Q: What does SG4 give for Ti5Re3 (Pmm2)?
A: The conventional cell volume is 122.7 Å³ and the number of atoms in the cell is 8.

Task: estimate the HSE06 result for AuNi2InSb (P3m1).
Answer: conventional cell volume (5 atoms) 84.33 Å³

Task: estimate the GFN1-xTB (tight binding) result for Al3P2As (P3m1).
Answer: conventional cell volume (6 atoms) 128.7 Å³ and volume per atom 21.45 Å³

Task: estimate the PBEsol result for Na2AlFeO4 (P2/m).
Answer: conventional cell volume (8 atoms) 80.13 Å³

Q: What does r2SCAN give for Sr2MgWO6 (I4/m)?
A: The conventional cell volume (Z = 2) is 247.4 Å³.

Q: What does PBEsol give for Cu2HgZrS2Te2 (C2)?
A: The conventional cell volume (16 atoms) is 393.8 Å³ and the volume per atom is 24.61 Å³.

Q: What does r2SCAN+D3(BJ) give for ErHCl (R-3m)?
A: The conventional cell volume (hexagonal axes) is 324.6 Å³ and the number of formula units Z is 6.

Q: What does rev-vdW-DF2 give for MoSO6 (Pmn21)?
A: The conventional cell volume is 219.4 Å³ and the number of atoms in the cell is 16.

Q: What does MACE-MPA-0+D3(BJ) (machine-learned potential) give for CuScBr4 (C2/m)?
A: The conventional cell volume (12 atoms) is 314.7 Å³.

Task: estimate the HSE06 result for Mg3HgS3Se (Amm2).
Answer: conventional cell volume (16 atoms) 388.8 Å³ and volume per atom 24.30 Å³

Task: estimate the PBEsol result for HfZrNb2 (Cmm2).
Answer: conventional cell volume 156.5 Å³ and number of formula units Z 2

Q: What does PET-OMAD-S (machine-learned potential) give for TlGaBi2 (P4/mmm)?
A: The conventional cell volume is 110.5 Å³ and the number of formula units Z is 1.

Q: What does r2SCAN give for Sr4Zr3O10 (Fmm2)?
A: The conventional cell volume is 1005 Å³ and the number of formula units Z is 4.

Q: What does PET-OMAD-S (machine-learned potential) give for HfAgZn (I4mm)?
A: The conventional cell volume (Z = 2) is 102.1 Å³ and the volume per atom is 17.01 Å³.

Task: estimate the optB86b-vdW result for CoNiCuSn2 (P3m1).
Answer: conventional cell volume (Z = 1) 78.63 Å³ and volume per atom 15.73 Å³

Q: What does r2SCAN give for K2Ca2Si2O7 (C2/m)?
A: The conventional cell volume is 757.1 Å³, the number of formula units Z is 4 and the volume per atom is 14.56 Å³.

Task: estimate the r2SCAN+U result for SrFeSi2O6 (I4/m).
Answer: conventional cell volume (Z = 4) 546.8 Å³

Task: estimate the r2SCAN+rVV10 result for C (R-3m).
Answer: conventional cell volume (hexagonal axes, 12 atoms) 107.9 Å³

Task: estimate the HSE06 result for L21 MnFe2Ga (remark: not the ground state; doubtful).
Answer: conventional cell volume (Z = 4) 226.5 Å³

Task: estimate the rev-vdW-DF2 result for AlIn3Sb3N (R3m).
Answer: conventional cell volume (hexagonal axes) 684.2 Å³, number of atoms in the cell 24 and volume per atom 28.51 Å³

Q: What does r2SCAN give for CaNiN (P42/mmc)?
A: The conventional cell volume is 87.57 Å³ and the number of atoms in the cell is 6.

Q: What does MACE-MPA-0 (machine-learned potential) give for Fe5Ir4 (I4/mmm) (remark: not the ground state)?
A: The conventional cell volume (Z = 2) is 235.2 Å³ and the volume per atom is 13.07 Å³.

Q: What does LDA give for CdSnO2 (P4mm)?
A: The conventional cell volume is 64.91 Å³ and the number of formula units Z is 1.

Q: What does HSE06 give for CSi3 (Cm)?
A: The conventional cell volume is 231.3 Å³, the number of formula units Z is 4 and the volume per atom is 14.46 Å³.